| formula | symmetry | functional | remark | result | experiment |
|---|---|---|---|---|---|
| YInGaAlP4 | Pm | LDA | doubtful | electron effective mass 0.17 electron masses | - |
| orthorhombic Fe5Pt6Ni | Cmmm, #65 | PBEsol | - | density of states within about 0.4 eV of the Fermi level 0.839 states/eV per atom; spin polarisation near the Fermi level -39.71 %; largest spin moment on one atom 3.038 μB | - |
| monoclinic Li4PbSnO6 | C2, #5 | r²SCAN with spin–orbit coupling | - | valence spin splitting 18 meV; conduction spin splitting 0.00 meV | - |
| triclinic VCu3Si8P12 | P1, #1 | r2SCAN | - | volume 18 Å³ per atom | - |
| monoclinic Cs2CaV2O7 | P2_1/c, #14 | r2SCAN | - | energy above hull 0.0 meV/atom; cohesive energy 5.47 eV/atom; density 3.90 g/cm³ | - |
| hexagonal InTaS2 | P-6m2, #187 | r2SCAN | - | bulk modulus 58 GPa | - |
| wurtzite-stannite copper zinc germanium sulfide | Pmn2_1, #31 | r2SCAN | - | electronic permittivity by r2SCAN 7.71 | Cu2ZnGeS4 (phase not stated): electronic permittivity 6.3 (Sellmeier extrapolation to infinite wavelength, spectroscopic ellipsometry) |
| triclinic Ra2Rh3O8 | P-1, #2 | r2SCAN | - | electron density of states mass 4.4 m_e; effective density of conduction states at 300 K 2.3e+20 per cm³; distance to the next conduction band of its spin 0.04 eV; hole mass 4.3 m_e; hole density of states mass 7.0 m_e; effective density of valence states at 300 K 4.6e+20 per cm³ | - |